{"compound": "orthorhombic CoAgSn₈", "space_group": "C222, orthorhombic", "method": "SevenNet-l3i5 (machine-learned potential)", "bulk modulus [GPa]": 47}
{"compound": "orthorhombic MgNiSi", "space_group": "Pnma, orthorhombic", "method": "DFT-r2SCAN", "bulk modulus [GPa]": 117}